Simulation summary

At the r2SCAN+rVV10 level, BaSc2Bi2 [#139] shows a σ_abs/V for a small spherical nanoparticle in water at λ = 400–700 nm of 12 μm²/μm³ and a σ_abs/V for a small spherical nanoparticle in water at λ = 700–1350 nm of 4.0 μm²/μm³.